Simulation summary

According to r²SCAN, with a whole hole, potassium tetrafluoropalladate(II) (space group No. 12) (element: F, hole: whole) has a position of the first maximum in the first derivative of the full-core-hole F K-edge XAS spectrum of 683.7 eV, a position of the first F K-edge XANES peak (full core hole) of 684.1 eV, an absorption cross-section at the first F K-edge peak with a full core hole of 0.379 Mb and a photon energy of the most intense F 1s NEXAFS resonance with a full core hole of 691.0 eV.